Simulation summary

When K2TlPdF6 (C2/m) is calculated with HSE, the sizes of the largest moments within atomic spheres (Pd) is 0.61 μB and the sizes of the largest moments within atomic spheres (F) is 0.11 μB.
When RbNa$_{2}$HgF$_{8}$ (No. 2) is calculated with HSE, the sizes of the largest moments within atomic spheres (Hg) is 0.61 μB and the sizes of the largest moments within atomic spheres (F) is 0.48 μB.